Calculated properties

Calculations on rhombohedral Zn₃Be₂S₅ [R3m] (ε_[0001] = -1.2%, uniaxial) with PBEsol yield an E_strained − E_unstrained of 1.229 meV atom⁻¹ and a uniaxial tensile stress (negative in compression) of -1.804 GPa. With rMS-RPBEl, we obtain for tetragonal SnAlGa₄Ni₆ [I4/mmm] (remark: doubtful: it includes the strain energy of another functional's geometry) a formation energy from the elements of -0.40 eV/atom.